DFT (r2SCAN) gives amorphous Zr58Ba33Si9 oxide (remark: a learned potential made the glass) a static k value of 16.432.